Simulation summary

HfOSe (F-43m) | MACE-MPA-0 (machine-learned potential) | conventional cell volume 211.0 Å³ | number of atoms in the cell 12
InBNP (P3m1) | DFT-LDA | cell volume 105.0 Å³ | number of atoms in the cell 8
barium disilicide (#12) | MS0 | unit cell volume 311.8 Å³ | number of atoms in the cell 12
Sc$_3$SiB$_6$ (#10) | r2SCAN meta-GGA | unit cell volume 878.4 Å³ | number of formula units Z 8 | volume per atom 10.98 Å³